First-principles data

1. Ni2Pd3Cu (space group P4/mmm): r2SCAN meta-GGA field gradient Vzz (Ni) 4.13 ×10²¹ V/m², field gradient's asymmetry (Ni) 0.00, quadrupole coupling size (Ni) 16.2 MHz, highest NQR line (Ni) 8.09 MHz, field gradient Vzz (Cu) -0.65 ×10²¹ V/m², field gradient's asymmetry (Cu) 0.00
2. Ca4SiN4 (space group P21/c), at 600 K: r2SCAN meta-GGA lattice thermal conductivity (a) 2.4 W/(m K), lattice thermal conductivity (b) 1.9 W/(m K), lattice thermal conductivity (c) 1.8 W/(m K)
3. Cu5Pd2Mn (space group No. 55): r2SCAN meta-GGA states at the Fermi level 0.26 per eV per atom
4. Ti2.5V2.5Se4 (space group No. 87), random substitutional alloy: r2SCAN meta-GGA mean nearest neighbour distances (Ti–Ti) 2.85 Å, mean nearest neighbour distances (Ti–V) 2.83 Å, mean nearest neighbour distances (Ti–Se) 2.64 Å, mean nearest neighbour distances (V–V) 2.80 Å, mean nearest neighbour distances (V–Se) 2.62 Å
5. K3PO4 (space group No. 62): r2SCAN meta-GGA electronic permittivity 2.32, ionic permittivity 3.97, refractive index 1.52, birefringence 0.004, reflectance below the gap 0.043, electronic polarisability 9.78 Å³ per formula unit [experiment: refractive index 1.5]
6. Ti2CaSrO6 (space group No. 26), mobile holes (h⁺): r²SCAN+SOC Seebeck coefficient at 300 K (doping 1e+18 per cm³) 758 μV/K, Seebeck coefficient at 300 K (doping 1e+19 per cm³) 560 μV/K, Seebeck coefficient at 300 K (doping 1e+20 per cm³) 364 μV/K, Seebeck coefficient at 300 K (doping 1e+21 per cm³) 178 μV/K
7. Fe3Ge (space group No. 225), +3% isotropic strain within the (110) plane: PBEsol+DMFT computed band gap 0.0 eV
8. Zn2IrSc3 (space group No. 65): r2SCAN meta-GGA resistivity times mean free path along worst axis 18.8 ×10⁻¹⁶ Ω m²